Calculated properties

Q: What does HSE06 give for RbCuWO4 [I-4] (+1.5% biaxial strain in the (001) plane)?
A: The perpendicular strain ε⊥ along the (001) normal is -1.302 %.

Task: estimate the HSE06+D3 result for SrSb4O6Br2 [I4/mmm] (-0.75% biaxial strain in the (001) plane).
Answer: perpendicular strain ε⊥ along the (001) normal 1.198 %

Task: estimate the PBEsol result for Fe14CoNi [I4/mmm] (+1% biaxial strain in the (001) plane).
Answer: perpendicular strain ε⊥ along the (001) normal -1.009 %